Calculated properties

compound, space group, system, functional, remark, electron effective mass [electron masses]
HfZr2N4, Cm, -, GGA-PBEsol, -, 0.67
cesium ytterbium bromide (Cs2YbBr4), #139, -, r²SCAN+rVV10, -, 0.37
yttrium tantalum oxide (YTaO4), #36, -, revTPSS, -, 1.56
scandium indium aluminum nitride (ScInAlN3), #156, -1.2% uniaxial strain parallel to [0001], r²SCAN, -, 0.29
C17H15CdNO6, #15, -, r²SCAN+rVV10, -, 26.00
SrCaGa4O8, Imm2, -, r²SCAN, -, 0.37
Lu3PO3, #12, -, r²SCAN, -, 6.20
In6TeO12, R-3, -, "HSE06 with spin-orbit coupling where it matters, over all directions", -, 0.23
TiP2S8, #118, -, r²SCAN+rVV10, -, 3.10
francium sodium phosphide (FrNa2P), #59, -, r²SCAN, -, 0.12
platinum fluoride (PtF4), #109, +0.75% uniaxial strain parallel to [110], BLYP, "doubtful: the cells may differ in a second way, such as a distortion that only some of them made, so their differences needn't come from the stated change", 4.47
YCrO4F, #12, -, r²SCAN, -, 2.20